BEEF-vdW predicts that C15 GdRh2 has a magnetic moment of 6.97 μB per formula unit. GGA-PBE gives SrAuSi (P-6m2) a total magnetic moment per formula unit of 0.00 μB. r2SCAN meta-GGA gives Sc6ZnIn3 (P21/m) a magnetic moment of 2.45 μB/formula unit. r2SCAN meta-GGA gives SnBrCl (P3m1) a total magnetic moment of 0.00 μB/formula unit. DFT-LDA predicts that HfVO4 (Pmn2_1) (remark: another spin order may be lower) has a net magnetic moment of 1.00 μB/formula unit. r2SCAN meta-GGA gives BaPtHg (P4/nmm) a net moment of 0.00 μB per formula unit. mBEEF predicts that CrSb3Se8 (R-3m) (remark: another spin order may be lower) has a total spin moment of 2.20 μB/formula unit. PBEsol+SOC gives Ti2CoVSi2 (R3m) (remark: another spin order may be lower) a net moment per formula unit of 1.50 μB. r2SCAN+rVV10 predicts that La8Mg2P3S6 (P2/m) has a total magnetic moment per formula unit of 0.00 μB. r2SCANh gives Ba3PoO6 (P2_1/c) a magnetic moment per formula unit of 0.00 μB. r2SCAN+rVV10 gives RbIrF6 (R-3m) (remark: other calculations of this phase find no net moment) a total spin moment of 2.0 μB per formula unit. r2SCAN+rVV10 gives Rb2CdZnH2Te2 (P21/m) a total magnetic moment of 0.00 μB/formula unit. r2SCAN meta-GGA predicts that Cu16NiGa15Se24S8 (P1) has a magnetic moment per formula unit of 0.00 μB. r2SCAN+D3(BJ) gives EuOI (P4/nmm) a total magnetic moment of 6.00 μB/formula unit. r2SCAN meta-GGA gives Ta3VNi2 (Fmm2) a total spin moment of 0.00 μB/formula unit. TASK gives CeCuOTe (P4/nmm) (remark: another spin order may be lower) a magnetic moment of 1.00 μB/formula unit.